Ir2 Sb2 V1 Y1 (Pmn2₁) was studied in r2SCAN, where its occupation n_4d per Y atom equals 2.2, its normalized first moment of the occupied Y 4d projected density of states about the VBM equals -2.46 eV, its occupation n_3d per V atom equals 3.8, its normalized first moment of the occupied V 3d projected density of states about the VBM equals -1.94 eV, its occupation n_5d per Ir atom equals 8.1 and its normalized first moment of the occupied Ir 5d projected density of states about the VBM equals -2.94 eV. Within HSE06, a S monovacancy in Mo3 S2 Se4 (P3m1) (1b site (1/3, 2/3, 0.27)) is found to have a transition level ε(0/-1) measured from the VBM of 0.59 eV and a transition level ε(0/-1) measured down from the CBM of 0.27 eV. Within r2SCAN, Mg2Ga7 (P-31m) is found to have a volume of 19 Å³ per atom. Within r2SCAN+rVV10, Bi1 Sb9 (Cm) is found to have a computed band gap with SOC of 0.00 eV. Ga1 Nb1 O4 (I4₁md) was studied in r2SCAN, where its main component Vzz of the EFG tensor at Ga equals -1.65 ×10²¹ V/m², its quadrupole asymmetry parameter for gallium equals 0.75, its magnitude of CQ(Ga) equals 6.81 MHz, its frequency of the uppermost Ga NQR line equals 3.71 MHz, its main component Vzz of the EFG tensor at Nb equals 4.24 ×10²¹ V/m² and its quadrupole asymmetry parameter for niobium equals 0.83. In experiments on Fe (Im-3m), the saturation moment per atom is 2.22 μB (from saturation magnetisation). A15 Fe was studied in r2SCAN, where its net magnetic moment μ equals 2.7 Bohr magnetons per atom. Au1 Ni2 Y2 (Cmmm) was studied in r2SCAN, where its small-sphere absorption in water over the 400–700 nm range equals 20 μm²/μm³ and its small-sphere absorption in water over the 700–1350 nm range equals 6.1 μm²/μm³. Cd1 Hg2 S1 Te2 (Cmc2₁) was studied in HSE06 with spin–orbit coupling, where its σaa/τ at zero doping and T = 300 K equals 0.00012 ×10¹⁸ per Ω m s, its σaa/τ at zero doping and T = 600 K equals 0.035 ×10¹⁸ per Ω m s, its σaa/τ at zero doping and T = 900 K equals 0.28 ×10¹⁸ per Ω m s, its conductivity-to-relaxation-time ratio (undoped, b direction, 300 K) equals 0.00011 ×10¹⁸ per Ω m s, its conductivity-to-relaxation-time ratio (undoped, b direction, 600 K) equals 0.032 ×10¹⁸ per Ω m s and its conductivity-to-relaxation-time ratio (undoped, b direction, 900 K) equals 0.26 ×10¹⁸ per Ω m s. Ga2 In5 Mg5 (C2/m) was studied in r2SCAN, where its unscreened Drude ħω_p equals 6.85 eV, its lowest of the three principal unscreened plasma energies equals 6.43 eV, its ħω of the lowest plasmon equals 11.81 eV, its plasmonic quality factor −ε1/ε2 at 633 nm equals 1.8, its solar absorptance of an opaque sample equals 13 % and its luminous transmittance T_lum for a 10 nm thin film equals 14 %. Al1 La2 Ni2 Zn3 (Cm) was studied in r2SCAN, where its worst-axis ρ0λ equals 33.7 ×10⁻¹⁶ Ω m². Rh8 Sb2 Sn1 (Immm) was studied in r2SCAN, where its minimum Rh–Sb interatomic distance equals 2.66 Å, its minimum Rh–Rh interatomic distance equals 2.70 Å and its minimum Rh–Sn interatomic distance equals 2.70 Å. Within r2SCAN+rVV10, Cl12 Re2 S1 (P2₁/m) is found to have a volume of 25 Å³ per atom. Within G0W0@r2SCAN, Pt1 Zn4 (Cm) is found to have a G0W0 quasiparticle lifetime of electrons 2 eV above the Fermi level of 14.6 fs, a hot-electron inelastic mean free path at 2 eV calculated with G0W0 of 8.6 nm, a hot-electron inelastic mean free path at 5 eV calculated with G0W0 of 3.4 nm, a τh at 2 eV (G₀W₀) of 13.5 fs and a G0W0 hole inelastic mean free path at 2 eV of 5.2 nm. Within WC, NpCuSbO (P4/nmm) (+5.4% shear strain between [110] and [001]) is found to have a net magnetic moment μ of 0.8 Bohr magnetons per atom. Ni(111) on top of rutile-type SnO₂(110) was studied in r2SCAN+rVV10 with HSE06 band edges, where its n-type barrier height equals 0.00330 eV. Within DD-r2SCANH+SOC, F6 K1 Sb1 (R3̄) is found to have a computed direct band gap of 11.92 eV.